DFT results

CuAl (P4/nmm) | r2SCAN | energy above the hull (EAH): 93 meV/atom | cohesive energy: 3.89 eV per atom | electronic density of states at the Fermi level N(E_F): 0.22 per eV per atom | band-structure Sommerfeld coefficient γ_band: 1.04 mJ/(mol K²) | crystal density: 5.67 g/cc; vs expt.: CuAl (body-centered orthorhombic): density 5.13 g/cm³
ZrY14La (P4/mmm, tetragonal) | r2SCAN | energy above the hull (EAH): 81 meV/atom | cohesive energy: 4.13 eV per atom | electronic density of states at the Fermi level N(E_F): 1.04 per eV per atom | band-structure Sommerfeld coefficient γ_band: 39.2 mJ/(mol K²) | crystal density: 4.64 g/cc
BiSn2La4 (I-42d, tetragonal) | r2SCAN | energy above the hull (EAH): 3 meV/atom | cohesive energy: 4.50 eV per atom | electronic density of states at the Fermi level N(E_F): 0.81 per eV per atom | band-structure Sommerfeld coefficient γ_band: 13.37 mJ/(mol K²) | crystal density: 6.94 g/cc | energy of formation including the spin-orbit interaction: -0.995 eV per atom
Zn4Au3Ag2Cu2 (P-3m1, trigonal) | r2SCAN | energy above the hull (EAH): 99 meV/atom | cohesive energy: 2.76 eV per atom | electronic density of states at the Fermi level N(E_F): 0.27 per eV per atom | band-structure Sommerfeld coefficient γ_band: 7.0 mJ/(mol K²) | crystal density: 11.54 g/cc | energy of formation including the spin-orbit interaction: -0.067 eV per atom
AlNi6Cr (P4/mmm, tetragonal) | r2SCAN | energy above the hull (EAH): 13 meV/atom | cohesive energy: 4.57 eV per atom | electronic density of states at the Fermi level N(E_F): 0.89 per eV per atom | band-structure Sommerfeld coefficient γ_band: 16.72 mJ/(mol K²) | crystal density: 8.19 g/cc
Sn2AuFe (P-3m1, trigonal) | r2SCAN | energy above the hull (EAH): 94 meV/atom | cohesive energy: 3.63 eV per atom | electronic density of states at the Fermi level N(E_F): 0.41 per eV per atom | band-structure Sommerfeld coefficient γ_band: 3.84 mJ/(mol K²) | crystal density: 9.84 g/cc | energy of formation including the spin-orbit interaction: 0.011 eV per atom
GaPdHo (Pnma, orthorhombic) | r2SCAN | energy above the hull (EAH): 0.0 meV/atom | electronic density of states at the Fermi level N(E_F): 0.53 per eV per atom | band-structure Sommerfeld coefficient γ_band: 3.75 mJ/(mol K²) | crystal density: 9.84 g/cc
AuHf3C (Pm-3m, cubic) | r2SCAN | energy above the hull (EAH): 105 meV/atom | cohesive energy: 6.69 eV per atom | electronic density of states at the Fermi level N(E_F): 0.34 per eV per atom | band-structure Sommerfeld coefficient γ_band: 4.00 mJ/(mol K²) | crystal density: 14.14 g/cc | energy of formation including the spin-orbit interaction: -0.683 eV per atom
Ga2Ag4Sc3 (C2/m, monoclinic) | r2SCAN | energy above the hull (EAH): 67 meV/atom | cohesive energy: 3.59 eV per atom | electronic density of states at the Fermi level N(E_F): 0.59 per eV per atom | band-structure Sommerfeld coefficient γ_band: 12.42 mJ/(mol K²) | crystal density: 6.98 g/cc
Ti8PdSi2Bi4 (I-42m) | r2SCAN | energy above the hull (EAH): 38 meV/atom | cohesive energy: 4.49 eV per atom | electronic density of states at the Fermi level N(E_F): 0.74 per eV per atom | band-structure Sommerfeld coefficient γ_band: 26.2 mJ/(mol K²) | crystal density: 8.16 g/cc | energy of formation including the spin-orbit interaction: -0.456 eV per atom
Mn3V2Hf (P4/mmm, tetragonal) | r2SCAN | energy above the hull (EAH): 46 meV/atom | cohesive energy: 4.39 eV per atom | electronic density of states at the Fermi level N(E_F): 0.59 per eV per atom | band-structure Sommerfeld coefficient γ_band: 8.28 mJ/(mol K²) | crystal density: 8.21 g/cc | energy of formation including the spin-orbit interaction: -0.163 eV per atom
Ga3AuLa4 (Pmm2, orthorhombic) | r2SCAN | energy above the hull (EAH): 44 meV/atom | cohesive energy: 4.16 eV per atom | electronic density of states at the Fermi level N(E_F): 0.81 per eV per atom | band-structure Sommerfeld coefficient γ_band: 15.28 mJ/(mol K²) | crystal density: 7.14 g/cc | energy of formation including the spin-orbit interaction: -0.711 eV per atom
SnAlMg2 (I4/mmm, tetragonal) | r2SCAN | energy above the hull (EAH): 170 meV/atom | cohesive energy: 2.59 eV per atom | electronic density of states at the Fermi level N(E_F): 0.36 per eV per atom | band-structure Sommerfeld coefficient γ_band: 3.36 mJ/(mol K²) | crystal density: 3.85 g/cc | energy of formation including the spin-orbit interaction: -0.024 eV per atom
Ga3Pd2Sc2Ge (Cm, monoclinic) | r2SCAN | energy above the hull (EAH): 15 meV/atom | cohesive energy: 4.36 eV per atom | electronic density of states at the Fermi level N(E_F): 0.26 per eV per atom | band-structure Sommerfeld coefficient γ_band: 4.88 mJ/(mol K²) | crystal density: 7.24 g/cc
Ga4ZnCu3Y2 (P-4m2, tetragonal) | r2SCAN | energy above the hull (EAH): 0.0 meV/atom | cohesive energy: 3.78 eV per atom | electronic density of states at the Fermi level N(E_F): 0.36 per eV per atom | band-structure Sommerfeld coefficient γ_band: 8.4 mJ/(mol K²) | crystal density: 6.95 g/cc
Cr4Ti4Si7 (I4/mmm, tetragonal) | r2SCAN | energy above the hull (EAH): 82 meV/atom | cohesive energy: 4.84 eV per atom | electronic density of states at the Fermi level N(E_F): 0.56 per eV per atom | band-structure Sommerfeld coefficient γ_band: 19.7 mJ/(mol K²) | crystal density: 4.78 g/cc